C10H11N3O (Cc) was studied in r²SCAN+rVV10, where its splitting of the top two valence bands equals 0.05 eV. Within r2SCAN, MnRuSiV (F-43m) is found to have a heat of formation of -0.5 eV per atom.